pyrite-type nickel diselenide [Pa-3] was studied in PET-OMat (a learned potential that was trained on PBE), at its own relaxed structure and not DFT's, where its volume of the unit cell equals 210.2 Å³ and its number of atoms in the cell equals 12.

monoclinic Bi2TlRbO4 [C2] was studied in GGA-PBE, where its unit-cell volume equals 370.9 Å³, its number of formula units Z equals 2 and its volume per atom equals 23.18 Å³.

Ti3AsTe3 [P63/m] was studied in r²SCAN+rVV10, where its unit cell volume equals 348.7 Å³ and its number of formula units Z equals 2.

orthorhombic CoK2As2 [Cmcm] was studied in r²SCAN+rVV10, where its volume of the unit cell equals 550.0 Å³ and its number of atoms in the cell equals 20.

Within r2SCAN meta-GGA, rhombohedral AuRa3 [R-3c] is found to have a volume of the unit cell (hexagonal axes) of 1413 Å³ and a number of atoms in the cell of 24.

Within HSE06 hybrid DFT, cuprite cuprous oxide is found to have a cell volume of 78.47 Å³ and a number of atoms in the cell of 6.

Sr2AuSb [Fm-3m] was studied in GGA-PBEsol, where its cell volume (Z = 4) equals 467.3 Å³ and its volume per atom equals 29.20 Å³.

Ag3ScAl2O6 [C2/m] was studied in DFT-LDA, where its volume of the conventional unit cell equals 274.2 Å³ and its number of atoms in the cell equals 24.

Within r2SCAN meta-GGA, tetragonal CoZr4P [P4/mcc] is found to have a unit cell volume (Z = 2) of 222.7 Å³.

Within r2SCAN meta-GGA, tetragonal SnPa2Th2N4Te [P4/mmm] is found to have a unit cell volume of 206.3 Å³ and a number of formula units Z of 1.

orthorhombic IrNiYLa [Amm2] was studied in r2SCAN meta-GGA, where its unit cell volume equals 176.4 Å³ and its number of atoms in the cell equals 8.

monoclinic AgCuCs4As2 [C2/m] was studied in PET-MAD-S 1.6 (machine-learned potential), where its volume of the conventional unit cell (16 atoms) equals 577.0 Å³.

Within mBEEF, HfIrSn [P-62m] is found to have a cell volume V (Z = 3) of 165.5 Å³.

Within AM05, vacancy-ordered double perovskite cesium hexachlorotungstate(IV) is found to have a unit cell volume (36 atoms) of 1141 Å³.

monoclinic In2Sc4YN7 [Cm] was studied in GGA-PBEsol, where its volume of the conventional unit cell (28 atoms) equals 337.2 Å³.

Within PET-MAD-S 1.6 (machine-learned potential), MgZr2Pt9 [P4/mmm] is found to have a volume of the conventional unit cell of 191.5 Å³, a number of atoms in the cell of 12 and a volume per atom of 15.96 Å³.